First-principles data

Ni4Co in #87
functional: DFT-r2SCAN
hull distance: 18 meV per atom
cohesive energy: 4.66 eV atom⁻¹
Fermi-level density of states: 1.21 per eV per atom
unrenormalised electronic heat capacity coefficient: 14.25 mJ/(mol K²)
ρ: 9.25 g/cc

ZnCu6Pt in #123
functional: DFT-r2SCAN
hull distance: 45 meV per atom
cohesive energy: 3.94 eV atom⁻¹
Fermi-level density of states: 0.28 per eV per atom
unrenormalised electronic heat capacity coefficient: 5.36 mJ/(mol K²)
ρ: 10.91 g/cc
formation energy with SOC: -0.116 eV atom⁻¹

Ti6Nb5Au in Immm
functional: DFT-r2SCAN
hull distance: 88 meV per atom
cohesive energy: 5.35 eV atom⁻¹
Fermi-level density of states: 1.38 per eV per atom
unrenormalised electronic heat capacity coefficient: 39.0 mJ/(mol K²)
ρ: 7.62 g/cc
formation energy with SOC: -0.052 eV atom⁻¹

ZrVRu2 in Fm-3m
functional: DFT-r2SCAN
hull distance: 111 meV per atom
cohesive energy: 6.15 eV atom⁻¹
Fermi-level density of states: 0.55 per eV per atom
unrenormalised electronic heat capacity coefficient: 5.20 mJ/(mol K²)
ρ: 9.26 g/cc

ScRuZn in I4mm
functional: DFT-r2SCAN
hull distance: 65 meV per atom
cohesive energy: 4.35 eV atom⁻¹
Fermi-level density of states: 0.61 per eV per atom
unrenormalised electronic heat capacity coefficient: 4.32 mJ/(mol K²)
ρ: 7.38 g/cc

Pd2RhTi in #123
functional: DFT-r2SCAN
hull distance: 36 meV per atom
cohesive energy: 5.21 eV atom⁻¹
Fermi-level density of states: 0.84 per eV per atom
unrenormalised electronic heat capacity coefficient: 7.92 mJ/(mol K²)
ρ: 10.44 g/cc

FeBiO3 in #15
functional: r2SCAN+U
vibrational contribution to the entropy at 50 K: 12.5 J/(mol K)
vibrational contribution to the entropy at 100 K: 36.0 J/(mol K)
vibrational contribution to the entropy at 200 K: 81.5 J/(mol K)
vibrational contribution to the entropy at 298 K: 119.0 J/(mol K)
vibrational contribution to the entropy at 600 K: 197.5 J/(mol K)
vibrational contribution to the entropy at 1000 K: 259.0 J/(mol K)

AlFe5Ti4 in #123
functional: PBEsol+DMFT
linear specific heat coefficient γ: 10.71 mJ/(mol K²)

NbW3 in #223
functional: PBEsol+DMFT
linear specific heat coefficient γ: 7.792 mJ/(mol K²)

PtLaGeO in #129
functional: DFT-r2SCAN
hull distance: 7 meV per atom
cohesive energy: 6.12 eV atom⁻¹
Fermi-level density of states: 0.29 per eV per atom
unrenormalised electronic heat capacity coefficient: 2.72 mJ/(mol K²)
ρ: 9.28 g/cc
formation energy with SOC: -2.026 eV atom⁻¹

ZrPu3K4S8 in #166
functional: r2SCAN+rVV10
hull distance: 11 meV per atom
cohesive energy: 4.75 eV atom⁻¹
Fermi-level density of states: 0.53 per eV per atom
unrenormalised electronic heat capacity coefficient: 20.0 mJ/(mol K²)
ρ: 4.99 g/cc
formation energy with SOC: -1.898 eV atom⁻¹

YAu2Ga2 in I4/mmm
functional: DFT-r2SCAN
hull distance: 29 meV per atom
cohesive energy: 3.97 eV atom⁻¹
Fermi-level density of states: 0.41 per eV per atom
unrenormalised electronic heat capacity coefficient: 4.85 mJ/(mol K²)
ρ: 10.56 g/cc
formation energy with SOC: -0.655 eV atom⁻¹